{"formula": "monoclinic Hf5TaPt6In4Sb2", "sg": "No. 5", "xc": "r²SCAN", "total spin moment [μB/formula unit]": 0.00}
{"formula": "cubic cesium indium chromium iodide (Cs2InCrI6)", "sg": "No. 225", "xc": "r2SCAN50", "remark": "not the ground state", "total spin moment [μB/formula unit]": 3.0}
{"formula": "tetragonal Li2CaLa2Ta2SiO12", "sg": "No. 142", "xc": "r²SCAN", "net moment per formula unit [μB]": 0.00}
{"formula": "tetragonal UNCl", "sg": "No. 129", "xc": "LDA", "remark": "other calculations of this phase find no net moment", "total spin moment per formula unit [μB]": 2.00}
{"formula": "C15 LaPt2", "sg": "No. 227", "xc": "r²SCAN", "net magnetic moment per formula unit [μB]": 0.00}
{"formula": "T′-La2PdO4", "xc": "r²SCAN", "total spin moment [μB/formula unit]": 0.00}
{"formula": "orthorhombic CaGdIrPt intermetallic", "sg": "No. 38", "xc": "r²SCAN", "remark": "another spin order may be lower", "total magnetic moment per formula unit [μB]": 7.00}
{"formula": "Cu2AgP2", "sg": "P1", "xc": "r2SCAN+rVV10", "net moment [μB/formula unit]": 0.00}
{"formula": "cubic CsPtBi intermetallic", "sg": "No. 198", "xc": "r²SCAN", "total magnetic moment per formula unit [μB]": 0.00}
{"formula": "tetragonal SrZnGeS4", "sg": "No. 82", "xc": "GGA-PBEsol", "total magnetic moment per formula unit [μB]": 0.00}
{"formula": "tetragonal Heusler Rh2FeSn", "xc": "LDA", "net magnetic moment per formula unit [μB]": 3.61}
{"formula": "kiddcreekite Cu6SnWS8", "xc": "r²SCAN", "total spin moment [μB per formula unit]": 0.00}
{"formula": "monoclinic IrBrCl2", "sg": "No. 12", "xc": "r2SCAN+rVV10", "magnetic moment [μB/formula unit]": 0.00}
{"formula": "monoclinic Mn8P2Sb5As", "sg": "No. 8", "xc": "HISS", "remark": "another spin order may be lower", "total magnetic moment [μB/formula unit]": 27.47}
{"formula": "orthorhombic TiCoPtAl intermetallic", "sg": "No. 47", "xc": "GGA-PBE", "remark": "another spin order may be lower", "total magnetic moment [μB/formula unit]": 0.94}
{"formula": "hexagonal erbium osmium silicide (ErOsSi)", "sg": "No. 189", "xc": "r²SCAN", "remark": "4f moments left out", "net moment [μB per formula unit]": 0.00}